First-principles data

formula, space group, system, method, remark, result
Cu3Co(PO4)4(001) surface, Pm, "O-terminated, with P and O beneath", DFT-r2SCAN, "The work function lies outside the usual range, so it may be wrong", mean surface energy 0.75 J/m²; mean tensile surface stress averaged over directions 1.2 N/m
CeZrMoO6, P42nm, -, r2SCAN+U, -, energy above hull 135 meV/atom; density 5.85 g/cm³
Sr2Pt8P, Amm2, -, DFT-r2SCAN, -, states at Fermi level with spin-orbit coupling 0.44 per eV per atom
CoNiH2, Pmma, -, DFT-r2SCAN, -, net magnetic moment 0.00 μB per atom
fluorite CaF2, -, (O_{F}–Na_{Ca}) defect complex, PBE0, -, transition level above valence band (-1/-2) 5.67 eV
stibnite Sb2S3, Pnma, mobile electrons, r2SCAN + spin-orbit coupling, -, Seebeck coefficient at 600 K (doping 1e+18 per cm³) -607 μV/K; Seebeck coefficient at 600 K (doping 1e+19 per cm³) -409 μV/K; Seebeck coefficient at 600 K (doping 1e+20 per cm³) -213 μV/K; Seebeck coefficient at 600 K (doping 1e+21 per cm³) -49 μV/K
CuMn2(PO4)2, P-1, -, r2SCAN+U, -, electron mass (at 16° from b) 4.5 m_e; electron mass (at 16° from the normal to the bc plane) 6.9 m_e
Co6Zn3Si2Ge, Cmmm, -2% (001) biaxial strain, DFT-r2SCAN, -, lattice constant a 3.834 Å; lattice constant b 11.52 Å; lattice constant c 5.963 Å; density 8.555 g/cm³; mean distance to the nearest neighbour 2.368 Å; shortest distance from Co to its first shell of neighbours 2.308 Å
NaLiZnS2, P3m1, lattice fixed to that of NaLiZnSe2, DFT-HSE06, -, mean electron effective mass 0.23 electron masses
YAsSe, Pnma, electrons, r2SCAN + spin-orbit coupling, "The undoped crystal's own electrons and holes change the coefficient by 10 μV/K or more up to 10¹⁹ per cm³ at 300 K, up to 10¹⁹ at 600 K and up to 10²⁰ at 900 K, and the second set's often at heavier doping and lower temperature too. Those values hang on the gap, and on giving electrons and holes the same relaxation time. r2SCAN usually makes a gap too narrow", highest power factor over relaxation time (600 K) 60 ×10¹⁰ W/(m K² s); highest power factor over relaxation time (900 K) 87 ×10¹⁰ W/(m K² s)
LiFeF5, C2/c, -, DFT-HSE06, -, calculated least direct gap 3.24 eV
MnCr2GeSe6, R3, "V_{Cr} (q = 0) (site 1 of 2), 30-atom cell, chemical potentials of the pure elements", DFT (LDA), doubtful: it includes the strain energy of another functional's geometry, formation energy 1.84 eV
Ti2NbCo, P4/mmm, -, DFT-r2SCAN, -, magnetisation 0.16 T; spin polarisation at Fermi level -9 %
Mg3B5C, P-62m, -, anisotropic Eliashberg theory in r2SCAN, -, "superconducting temperature by anisotropic Eliashberg theory in r2SCAN, with any correction for spin-orbit coupling 25.1 K"
ZrTi5C3, C2/m, -, DFT-r2SCAN, -, reflectance (450 nm) 43 %; reflectance (550 nm) 44 %; reflectance (633 nm) 42 %; reflectance (650 nm) 42 %
Na4Ce2Cl9, P-3c1, -, r2SCAN+U, -, other spins edge below the valence band top 4.58 eV; other spins edge above the conduction band bottom 0.74 eV